- Ra5V3O12F(0001) surface (P6_3/m, hexagonal): band alignment in G0W0 (on r2SCAN's bands) (remark: the crystal distorts in a learned potential) ionisation energy of the most stable surface (G₀W₀) 6.71 eV, E_vac − E_CBM (G0W0, most stable face) 0.12 eV
- AlAs3O6 (Cmc21), (100) surface: band alignment in G0W0 (on r2SCAN's bands) (remark: the crystal distorts in a learned potential) ionisation energy of the most stable surface (G₀W₀) 8.58 eV, E_vac − E_CBM (G_0W_0) 3.03 eV